1. MgCdZn₂Te₃S (Cm): r2SCAN average high-frequency dielectric constant 6.571, n∞ (orientational average) 2.563
2. La₆CBi₂N (Fm3̄m): r²SCAN+rVV10 plasma energy 4.35 eV, r.m.s. Fermi speed 4.98 ×10⁵ m/s, figure of merit ρ0λ 14.0 ×10⁻¹⁶ Ω m²
3. Pd₆Cu₅Ge (Cmmm): r2SCAN number of 4p electrons per germanium atom in filled states 2.7, band center ε_4p − EF of occupied Ge states -4.74 eV
4. MgAlC (R-3m): r²SCAN+rVV10 CIELAB lightness L* 59, a* value 7, b* coordinate in CIELAB colour space 9, chroma in the CIE L*a*b* colour space 11
5. Na2TbYSe4 (P2/m): r²SCAN+rVV10 main component Vzz of the EFG tensor at Y 0.65 ×10²¹ V/m², asymmetry parameter of the electric field gradient at Y 0.04
6. cubic BaTiO3 (Pm-3m), (100) surface, ending in half a plane of TiO2 over BaO: r2SCAN surface energy γ 1.2 J/m2
7. SrPd₃Cu₂ (P6/mmm): r2SCAN (remark: doubtful: two programs disagree under PBEsol) index of refraction at 193 nm 1.017
8. Hf2NiGa3 (R-3m), (02-21) surface, no spin: PBEsol surface energy γ 1.8 J/m2